## AlPdAg2 (F-43m, cubic)
r²SCAN results
volume of the conventional unit cell: 253.3 Å³
number of formula units Z: 4
volume per atom: 15.83 Å³

## BiNiLa (P63/mmc, hexagonal)
PBEsol results
volume of the conventional unit cell: 144.6 Å³
number of atoms in the cell: 6